Ca6SnO8 (space group Fm-3m); rigid-ion Morse (force field); cell volume V: 863.3 Å³; number of atoms in the cell: 60
Y2Ge3N4 (space group Imm2); r²SCAN; unit-cell volume: 523.1 Å³; number of formula units Z: 4
Hf4CAs (space group I4_1md); SevenNet-0 (machine-learned potential); unit cell volume (Z = 4): 480.5 Å³
LaPtSn3 (space group I4mm); r²SCAN; unit cell volume: 258.0 Å³; number of atoms in the cell: 10
Cs3OI (space group P6_3/mmc); DFT-LDA; unit cell volume (10 atoms): 355.8 Å³
NaScBr3F (space group Cmmm); r2SCAN+rVV10; cell volume: 643.9 Å³; number of formula units Z: 4
Cu2Sc3AlO8 (space group R-3m); r²SCAN; unit cell volume (hexagonal axes, 42 atoms): 475.9 Å³
barium orthosilicate (Ba2SiO4) (space group P2_13); r2SCAN0; unit cell volume (28 atoms): 530.6 Å³
Sr3Fe2O5Cl2 (space group I4/mmm); r2SCAN+U; conventional cell volume (Z = 2): 373.7 Å³
Pb4SSe2Te (space group C2/m); GGA-PBEsol; cell volume (16 atoms): 461.6 Å³
NaAuO (space group I4/mmm); r²SCAN; cell volume V: 404.4 Å³; number of atoms in the cell: 24
Fe6Ge2B (space group P-62m); r²SCAN; cell volume (9 atoms): 102.4 Å³; volume per atom: 11.38 Å³
Mg2NiRh (space group Fm-3m); r²SCAN; unit cell volume: 226.9 Å³; number of formula units Z: 4
PbTaNbO6 (space group P1); r²SCAN; unit cell volume: 134.1 Å³; number of atoms in the cell: 9
Pt2AlP (space group Pmn2_1); r²SCAN; unit cell volume (Z = 2): 123.4 Å³; volume per atom: 15.42 Å³
TiWAl (space group I4mm); vdW-DF2; conventional cell volume: 101.4 Å³; number of atoms in the cell: 6; volume per atom: 16.89 Å³
CsLuZn3Te5 (space group R3m); r²SCAN; cell volume (hexagonal axes, 30 atoms): 973.8 Å³
defect chalcopyrite cadmium gallium selenide (space group I-4); r²SCAN; conventional cell volume: 365.5 Å³; number of atoms in the cell: 14; volume per atom: 26.11 Å³
MgMnZn4Se6 (space group P-6); GGA-PBEsol; unit-cell volume (12 atoms): 269.2 Å³
NaLuBiI (space group P4/mmm); MACE-MPA-0 (machine-learned potential); conventional cell volume (4 atoms): 126.3 Å³
AlInSe2 (space group P1); r2SCAN+D3(BJ); unit cell volume: 105.5 Å³; number of atoms in the cell: 4
Al4C2TeSe (space group R3m); GGA-PBEsol; volume of the conventional unit cell (hexagonal axes): 848.1 Å³; number of formula units Z: 6; volume per atom: 17.67 Å³
PtAuSn6Bi2 (space group C2); MACE-MPA-0 (machine-learned potential); cell volume V (Z = 2): 531.5 Å³
B4N3As (space group P-6m2); GFN1-xTB (tight binding) (remark: doubtful: it relaxed to a cell whose proportions differ from the given one's by over 8%); cell volume: 83.99 Å³; number of atoms in the cell: 8
LaBiPdS5 (space group Pmmn); r2SCAN+rVV10; cell volume V (Z = 2): 351.0 Å³; volume per atom: 21.94 Å³
Pb6CdSTe6 (space group R3m); GFN1-xTB (tight binding); unit cell volume (hexagonal axes): 1214 Å³; number of atoms in the cell: 42
cubic SZO (space group Pm-3m); GGA-PBEsol; unit cell volume: 70.46 Å³; number of atoms in the cell: 5
TaSi2C3 (space group P3m1); GGA-PBEsol; unit cell volume (6 atoms): 64.95 Å³
Ba4(HF2)(PF6)3F4 (space group P-1); r²SCAN; unit cell volume (Z = 1): 446.7 Å³; volume per atom: 13.96 Å³
Ca2Zn2In (space group Immm); HSE; cell volume (Z = 2): 250.2 Å³
In4NPAs2 (space group P-42m); HSE; unit cell volume: 191.8 Å³; number of atoms in the cell: 8
SnGe3S4Se4 (space group P222); rVV10; cell volume V: 341.4 Å³; number of formula units Z: 1